MACE-MPA-0+D3(BJ) (machine-learned potential) gives hexagonal MgZnSe2 (P-6m2) a unit cell volume of 92.59 Å³ and a number of formula units Z of 1.
rev-vdW-DF2 gives orthorhombic Sn2SSe (Amm2) a cell volume of 203.8 Å³ and a number of formula units Z of 2.
GGA-PBE gives SnO (Fm-3m) a cell volume of 134.1 Å³ and a number of formula units Z of 4.
rVV10 predicts that orthorhombic Pb2Sn2Se2STe (Amm2) has a unit cell volume of 474.3 Å³ and a number of formula units Z of 2.